Calculated properties

Y2Sc (space group I4/mmm, #139) | DFT-r2SCAN | wavelength (dip in reflectance) 390 nm | reflectance (dip in reflectance) 44 %
MnP-type platinum monogermanide (space group Pnma, #62) | DFT-r2SCAN | wavelength (dip in reflectance) 620 nm | reflectance (dip in reflectance) 48 %
Ba2InHfO6 (space group Fm-3m, #225) | DFT-r2SCAN | wavelength (dip in reflectance) 700 nm | reflectance (dip in reflectance) 0.0 %
BaRh2In2 (space group I4/mmm, #139) | DFT-r2SCAN | wavelength (dip in reflectance) 600 nm | reflectance (dip in reflectance) 49 %
cubic monostrontium ruthenate | DFT-r2SCAN | wavelength (dip in reflectance) 690 nm | reflectance (dip in reflectance) 2 %
CaNi2In5 (space group Immm) | DFT-r2SCAN | wavelength (dip in reflectance) 510 nm | reflectance (dip in reflectance) 53 %